DFT results

## tetragonal BaCu₂S₂
PBE+D4 results
calculated direct gap Eg,dir: 0.330 eV
experiment: BaCu2S2 (α, Pnma): band gap 2.3 eV

## ordered MoS₀.₅Se₁.₅, two-dimensional structure
HSE06@PBE results
calculated direct gap Eg,dir: 2.113 eV